Compound; Symmetry; Theory; Result
SrAu2In; P63/mmc; r2SCAN; "mean Sr Bader volume 19.1 Å³; mean Au Bader volume 28.3 Å³; mean In Bader volume 23.5 Å³"
EuI₃O₉; P2₁/c, monoclinic; r2SCAN; "mean Eu Bader volume 14.8 Å³; mean I Bader volume 16.1 Å³; mean O Bader volume 14.9 Å³"
Sr2Cu2TeO6Br2; P21/c; r2SCAN+U; "mean Sr Bader volume 18.8 Å³; mean Cu Bader volume 9.8 Å³; mean Te Bader volume 8.5 Å³; mean Br Bader volume 39.8 Å³; mean O Bader volume 13.5 Å³"
Al₆ScTi; P6̄m2, hexagonal; r2SCAN; "mean Sc Bader volume 11.4 Å³; mean Ti Bader volume 12.6 Å³; mean Al Bader volume 17.8 Å³"
FeMnV₆; I4/mmm, tetragonal; r2SCAN; "mean V Bader volume 12.2 Å³; mean Mn Bader volume 14.5 Å³; mean Fe Bader volume 15.0 Å³"
CsMoO₆Ta; Imma, orthorhombic; r2SCAN; "mean Cs Bader volume 36.5 Å³; mean Ta Bader volume 9.0 Å³; mean Mo Bader volume 8.4 Å³; mean O Bader volume 14.4 Å³"
Cl₆InTl₂V; P1̄, triclinic; r2SCAN+U+rVV10; "mean Tl Bader volume 32.3 Å³; mean In Bader volume 27.9 Å³; mean V Bader volume 9.3 Å³; mean Cl Bader volume 29.0 Å³"
GdAu2Zn3; P6/mmm; r2SCAN; "mean Gd Bader volume 18.5 Å³; mean Au Bader volume 21.9 Å³; mean Zn Bader volume 15.5 Å³"
La₃MnN₅; I4/mcm, tetragonal; r2SCAN; "mean La Bader volume 18.4 Å³; mean Mn Bader volume 7.6 Å³; mean N Bader volume 13.9 Å³"
beta-vanadium pentoxide; P2₁/m, monoclinic; r2SCAN+rVV10; "mean V Bader volume 6.6 Å³; mean O Bader volume 13.0 Å³"
AgAs₄La₂Pt₃; P4̄m2, tetragonal; r2SCAN; "mean La Bader volume 21.7 Å³; mean Pt Bader volume 22.0 Å³; mean Ag Bader volume 18.1 Å³; mean As Bader volume 18.6 Å³"
ZrO2; C2/m; r2SCAN; "mean Zr Bader volume 10.5 Å³; mean O Bader volume 17.1 Å³"
Mn₄TaV; F4̄3m, cubic; r2SCAN; "mean Ta Bader volume 16.4 Å³; mean V Bader volume 11.8 Å³; mean Mn Bader volume 13.2 Å³"
SrNi12B6; R-3m; r2SCAN; "mean Sr Bader volume 16.4 Å³; mean Ni Bader volume 10.7 Å³; mean B Bader volume 8.0 Å³"
C₁₂H₁₁NO₄; P1̄, triclinic; r2SCAN+rVV10; "mean C Bader volume 8.8 Å³; mean H Bader volume 6.4 Å³; mean O Bader volume 16.6 Å³; mean N Bader volume 10.9 Å³"
lithium tetrachlorogallate; I4̄, tetragonal; r2SCAN+rVV10; "mean Li Bader volume 3.6 Å³; mean Ga Bader volume 11.0 Å³; mean Cl Bader volume 33.7 Å³"